Rb₃NaLiI₅ (Imm2, No. 44)
functional: PBEsol
volume of the unit cell: 771.0 Å³
number of formula units Z: 2

Ta2VSe2S4 (C2/m)
functional: r2SCAN+rVV10
volume of the unit cell (18 atoms): 372.4 Å³

NaTaO₂ (P6₃/mmc, No. 194)
functional: LDA
volume of the unit cell: 84.00 Å³
number of atoms in the cell: 8
volume per atom: 10.50 Å³

Pd₈GaSn₂ (P4/mmm, No. 123)
functional: r2SCAN
volume of the unit cell (Z = 1): 177.5 Å³

bcc silver
functional: LDA
volume of the unit cell (2 atoms): 32.30 Å³
volume per atom: 16.15 Å³

α-zinc diphosphide
functional: r2SCAN+rVV10
volume of the unit cell: 466.6 Å³
number of formula units Z: 8

BaMg₂CuIn (I4mm, No. 107)
functional: PBEsol
volume of the unit cell (Z = 2): 260.4 Å³

Rh₃In (P6₃/mmc, No. 194)
functional: mBEEF
volume of the unit cell (Z = 2): 119.4 Å³
volume per atom: 14.92 Å³

CuGe₂O₅ (P2/m, No. 10)
functional: r2SCAN
volume of the unit cell: 153.9 Å³
number of atoms in the cell: 16

Sr₂ZnSn₂OS₆ (P4̄2₁m, No. 113)
functional: vdW-DF3-opt2
volume of the unit cell (24 atoms): 588.7 Å³
volume per atom: 24.53 Å³

alpha-tin monosulfide (Pnma, No. 62)
functional: r2SCAN+rVV10
volume of the unit cell: 197.1 Å³
number of atoms in the cell: 8

K₂TiBr₄Cl₂ (I4/mmm, No. 139)
functional: r2SCAN
volume of the unit cell (Z = 2): 536.4 Å³

Ga₅AsSb₄ (I4̄, No. 82)
functional: MACE-MPA-0 (machine-learned potential)
volume of the unit cell: 570.7 Å³
number of formula units Z: 2

SrLaVO₄ (Cmmm, No. 65)
functional: SevenNet-0 (machine-learned potential)
volume of the unit cell: 392.4 Å³
number of atoms in the cell: 28
volume per atom: 14.01 Å³

LaNiSiH (P4/nmm, No. 129)
functional: r2SCAN
volume of the unit cell (Z = 2): 128.9 Å³

Bi₂VSbO₈ (I4̄, No. 82)
functional: vdW-DF2
volume of the unit cell (24 atoms): 355.1 Å³

GaInO₃ (R3c, No. 161)
functional: MACE-MPA-0 (machine-learned potential)
volume of the unit cell (hexagonal axes, 30 atoms): 342.9 Å³

Co₂Ni₃ (C2/m, No. 12)
functional: EAM (force field)
volume of the unit cell: 110.0 Å³
number of atoms in the cell: 10
volume per atom: 11.00 Å³

Ni3Ge2 (R-3m)
functional: SevenNet-l3i5 (machine-learned potential)
volume of the unit cell (hexagonal axes): 395.9 Å³
number of formula units Z: 6
volume per atom: 13.20 Å³

LaPt₃Al₂ (P6/mmm, No. 191)
functional: HSE06
volume of the unit cell (6 atoms): 108.4 Å³

Li4Pt5O12 (P2/m)
functional: r2SCAN
volume of the unit cell (Z = 1): 229.5 Å³
volume per atom: 10.93 Å³

Ru₂CoAl₃ (P4/mmm, No. 123)
functional: r2SCAN
volume of the unit cell: 76.02 Å³
number of atoms in the cell: 6

RePd2PtO6 (Cmmm)
functional: r2SCAN
volume of the unit cell (Z = 2): 227.0 Å³

RbNaAg4Au2S4 (C2/m)
functional: SevenNet-l3i5 (machine-learned potential)
volume of the unit cell: 740.0 Å³
number of formula units Z: 2

Ti₂Nb₂C₃ (R3̄m, No. 166)
functional: MACE-MPA-0 (machine-learned potential)
volume of the unit cell (hexagonal axes): 248.9 Å³
number of atoms in the cell: 21

CI₃F₃Si (C2/m, No. 12)
functional: SevenNet-l3i5+D3(BJ) (machine-learned potential)
remark: doubtful: it relaxed to a cell whose proportions differ from the given one's by over 8%
volume of the unit cell (32 atoms): 891.2 Å³
volume per atom: 27.85 Å³

InGa₂NAs₂ (Imm2, No. 44)
functional: PET-OMAD-S (machine-learned potential)
volume of the unit cell: 239.0 Å³
number of formula units Z: 2

LuAc3Te6 (R-3c)
functional: r2SCAN+D4
volume of the unit cell (hexagonal axes): 2111 Å³
number of formula units Z: 6
volume per atom: 35.19 Å³

C14 Laves phase NbFe₂ (P6₃/mmc, No. 194)
functional: revTPSS
volume of the unit cell: 152.5 Å³
number of formula units Z: 4

Rb3Y2US6 (C2/m)
functional: r2SCAN+rVV10
volume of the unit cell: 662.6 Å³
number of formula units Z: 2

calcium magnesium nitride (CaMg₂N₂) (P3̄m1, No. 164)
functional: r2SCAN
volume of the unit cell (Z = 1): 65.35 Å³

BaSnS₂ (P2₁/m, No. 11)
functional: PET-OMAD-S (machine-learned potential)
volume of the unit cell: 227.5 Å³
number of atoms in the cell: 8